Within r2SCAN+U, Fe2 Li1 Ni1 O4 (P1) is found to have a total magnetic moment of 7.00 μB/formula unit.

Within DFT-PBE, Ag4 K2 S3 (P-42m) is found to have a magnetic moment of 0.00 μB per formula unit.

Cs2 Pa1 Se3 (Cmcm) was studied in r2SCAN+rVV10, where its net magnetic moment equals 1.00 μB per formula unit.

Ba4 O19 Sr15 (P-1) was studied in DFT-r2SCAN, where its total magnetic moment per formula unit equals 0.00 μB.

Within DFT-r2SCAN, Al5 Li1 N4 O2 (P2/m) is found to have a magnetic moment per formula unit of 0.00 μB.

Within DFT-r2SCAN, Al1 Cd1 Cr1 F6 (P312) (remark: another spin order may be lower) is found to have a magnetic moment of 3.00 μB/formula unit.

Co1 Mg1 P4 W2 (P-3m1) was studied in r2SCAN+rVV10, where its total magnetization per formula unit equals 0.00 Bohr magnetons.

Within BEEF-vdW, Br1 Co1 F1 (P21/m) (remark: another spin order may be lower) is found to have a magnetic moment per formula unit of 3.0 μB.